First-principles data

At the PET-OMat-S (machine-learned potential) level, Heusler ZrNi₂Ga shows a unit cell volume (16 atoms) of 227.6 Å³.
According to GGA-PBEsol, HoNi₃B₂ (P6/mmm, no. 191) (remark: not the ground state) has a unit cell volume (6 atoms) of 64.71 Å³ and a volume per atom of 10.78 Å³.
At the GGA-PBEsol level, Ge₂Sn₂S₃Se (Pm, no. 6) shows a unit cell volume of 176.3 Å³ and a number of formula units Z of 1.
According to GGA-PBEsol, Ni₂Ga₃ (P3̄m1, no. 164) has a unit cell volume of 68.07 Å³ and a number of atoms in the cell of 5.
At the r2SCAN meta-GGA level, Be (P6₃/mmc, no. 194) shows a conventional cell volume of 15.84 Å³, a number of atoms in the cell of 2 and a volume per atom of 7.922 Å³.
At the PET-MAD-S 1.6 (machine-learned potential) level, NaGaS₂ (P3̄m1, no. 164) shows a unit cell volume of 74.66 Å³ and a number of formula units Z of 1.
At the r²SCAN+rVV10 level, CuFeGeO4 (Imma) shows a conventional cell volume of 290.4 Å³ and a number of atoms in the cell of 28.
According to r2SCAN meta-GGA, Hf₃NiIr₂Zn₂Al (Amm2, no. 38) has a unit cell volume of 291.8 Å³ and a number of atoms in the cell of 18.
According to r²SCAN+rVV10, PdIn2S4 (I4/m) has a cell volume (14 atoms) of 319.6 Å³.
According to HSE06 hybrid DFT, ordered Cd₀.₂Zn₀.₈Se₀.₈Te₀.₂ (Cm, no. 8) has a volume of the conventional unit cell of 507.3 Å³ and a number of atoms in the cell of 20.
According to r2SCAN meta-GGA, SrHfS₃ (P2₁/m, no. 11) has a unit cell volume (10 atoms) of 244.9 Å³ and a volume per atom of 24.49 Å³.
According to GGA-PBEsol, Y₂NiO₄ (I4/mmm, no. 139) has a cell volume of 166.6 Å³ and a number of formula units Z of 2.
According to GGA-PBEsol, ordered Hg₀.₂Zn₀.₈S₀.₈Te₀.₂ (R3m, no. 160) has a cell volume (hexagonal axes) of 660.9 Å³ and a number of atoms in the cell of 30.
According to GGA-PBEsol, ReMnAl₂Si₂ (P4̄m2, no. 115) (remark: not the ground state) has a unit cell volume (6 atoms) of 89.42 Å³.
At the HSE06+D3(BJ) level, WTiMo₂S₈ (P6̄m2, no. 187) shows a cell volume V (Z = 1) of 203.7 Å³.
At the r2SCAN meta-GGA level, Cu₅MoO₄ (P3̄, no. 147) shows a volume of the conventional unit cell of 269.2 Å³ and a number of atoms in the cell of 20.
According to r²SCAN+rVV10, Ra2Ca2Bi2O (I4/mmm) has a cell volume (Z = 2) of 456.5 Å³ and a volume per atom of 32.61 Å³.
According to rVV10, diamond-cubic Ge (Fd-3m) has a cell volume V (8 atoms) of 199.6 Å³ and a volume per atom of 24.95 Å³.
According to r2SCAN meta-GGA, Ti2MoSi2 (P4/mbm) has a unit cell volume (10 atoms) of 147.5 Å³ and a volume per atom of 14.75 Å³.
According to r2SCAN meta-GGA, CdAlNpO₆ (P3̄1c, no. 163) has a unit cell volume (18 atoms) of 223.4 Å³ and a volume per atom of 12.41 Å³.
According to GGA-PBEsol, La₄Cu₂Te₃ (C2/m, no. 12) has a unit cell volume of 512.8 Å³, a number of atoms in the cell of 18 and a volume per atom of 28.49 Å³.
According to PET-MAD-S 1.6+D3(BJ) (machine-learned potential), BiSb₃S₄F₄ (Pm, no. 6) has a volume of the conventional unit cell (Z = 1) of 224.0 Å³.
At the HISS level, Sr₃AsBr₃ (Pm3̄m, no. 221) shows a conventional cell volume of 243.9 Å³ and a number of formula units Z of 1.
According to Stillinger-Weber (force field), ZnHgTe2 (P3m1) has a cell volume V of 247.1 Å³ and a number of formula units Z of 2.
According to r²SCAN+rVV10, Sr₇Bi₂S₁₀ (C2, no. 5) has a cell volume of 1061 Å³ and a number of formula units Z of 2.
At the HSE06 hybrid DFT level, La₂Se₃ (R3̄c, no. 167) shows a unit cell volume (hexagonal axes, 30 atoms) of 1005 Å³.
At the GGA-PBEsol level, Ti₂TaIr (P4/mmm, no. 123) shows a conventional cell volume (Z = 1) of 62.42 Å³.
According to r²SCAN+U, NaFeTc₂O₈ (C2/m, no. 12) has a cell volume (Z = 2) of 355.2 Å³.
At the r²SCAN+rVV10 level, NaTlTe2 (I-42d) shows a unit cell volume (16 atoms) of 620.0 Å³.
At the MACE-MPA-0 (machine-learned potential) level, TiWAl₂Ni₂ (Imm2, no. 44) shows a conventional cell volume (Z = 2) of 159.8 Å³.
According to r²SCAN+rVV10, Bi2Fe3O7 (P21) has a cell volume of 325.2 Å³ and a number of formula units Z of 2.
At the PET-OMat-S (machine-learned potential) level, Ag₂CuSn₉ (C2/m, no. 12) shows a unit cell volume (24 atoms) of 610.3 Å³ and a volume per atom of 25.43 Å³.